Q: What does SevenNet-0 (machine-learned potential) give for PbO2 (Pnma)?
A: The cell volume V (Z = 4) is 169.8 Å³ and the volume per atom is 14.15 Å³.